Computed values

| compound | space group | case | lab value | method | result |
|---|---|---|---|---|---|
| Ni8SiB2 | C2/m | - | - | r²SCAN | resistivity–mean free path product along the worst axis 13.5 ×10⁻¹⁶ Ω m² |
| CuAgO2 | I4122 | - | - | HSE06 | average DOS within approximately ±0.4 eV of the Fermi level 0.338 states/eV per atom; ΔE_mix vs. P42/mmc AgO and P42/mmc CuO -13.73 meV/atom |
| rhombohedral TlBe2NpCl8 | R-3, rhombohedral | - | - | r2SCAN+U | local magnetic moment on Np 3.72 μB |
| Cd3SeS2 | Fdd2 | interstitial S, in the growth that favours it most | - | r2SCAN+rVV10 with HSE06 band edges | defect formation energy ΔHD,q (q = +1, EF = EV) 1.10 eV; defect formation energy ΔHD,q (q = 0, EF = EV) 1.52 eV |
| cubic AlSb | F-43m, cubic | - | smallest direct gap 2.3 eV (300 K) | HSE06 | calculated minimum direct band gap 2.24 eV |
| orthorhombic ZrV2Mo | Immm, orthorhombic | - | - | r²SCAN | ħω_p (intraband, unscreened) 4.01 eV; minimum unscreened plasma energy over polarizations 3.39 eV; lowest bulk plasmon energy 13.96 eV; total solar absorptance of an opaque surface 39 %; light transmittance τv of a 10 nm layer 18 %; width of the photon-energy range with hyperbolic dispersion 0.00 eV |
| NbPtGa | F-43m | holes | - | HSE06 + SOC | peak relaxation-time-normalized power factor at 300 K 22 ×10¹⁰ W/(m K² s); peak relaxation-time-normalized power factor at 600 K 60 ×10¹⁰ W/(m K² s); peak relaxation-time-normalized power factor at 900 K 98 ×10¹⁰ W/(m K² s) |
| rhombohedral CoPdF6 | R-3, rhombohedral | - | - | r2SCAN+U | elastic tensor component C11 72.7 GPa; elastic tensor component C12 7.5 GPa; elastic tensor component C13 40.2 GPa; elastic tensor component C33 99.4 GPa; elastic tensor component C44 51.4 GPa; elastic tensor component C14 -22.7 GPa |
| rhombohedral BaTiO3(11-20)/ZrGeTe4(010) interface | - | - | - | r2SCAN+rVV10 with HSE06 band edges | ΔEv (BaTiO3 relative to ZrGeTe4) -2.60 eV; ΔEc (BaTiO3 relative to ZrGeTe4) 0.43 eV |
| monoclinic Mg(VO)2(PO4)2 | P2_1/c, monoclinic | - | - | r2SCAN+U | cell volume per atom 11.4 A^3/atom |
| orthorhombic MgAlCrO4 | Imma, orthorhombic | (110) slab, top layer half a layer of Mg, then AlCrO4, from the bulk band edges | - | r2SCAN+U | CBM depth below vacuum 1.74 eV |
| triclinic CuMgP2O7 | P-1, triclinic | - | - | r²SCAN | 1D u_rms(Cu) at 298 K 0.088 Å; 1D u_rms(Mg) at 298 K 0.077 Å; 1D u_rms(P) at 298 K 0.064 Å; 1D u_rms(O) at 298 K 0.089 Å |
| triclinic NbP2Se6 | P1, triclinic | - | - | r2SCAN+rVV10 | depth of the other spin channel's band edge below the valence band maximum 0.72 eV; CBM offset between the two spin channels 0.16 eV |
| tetragonal Au4Ag | I4/mmm, tetragonal | neutral Ag-on-Au antisite (Ag_Au) (next to 4 Ag and 8 Au), 25-atom simulation cell | - | r2SCAN+SOC | average DOS within approximately ±0.4 eV of the Fermi level 0.254 states/eV per atom |
| Sc2BeSi3 | Fmmm | - | - | r²SCAN | bulk modulus 108 GPa |
| tetragonal Au2TaAl | P4mm, tetragonal | - | - | r²SCAN | average Au Bader charge -0.80 e; average Ta Bader charge 0.36 e; average Al Bader charge 1.24 e |